Computed values

r²SCAN gives TiV3C4 [Pm-3m] a ρ of 5.62 g/cc, a formation energy with respect to competing phases of 65 meV atom⁻¹, a cohesive energy (E_coh) of 6.78 eV per atom and a density of states at the Fermi level of 0.49 per eV per atom.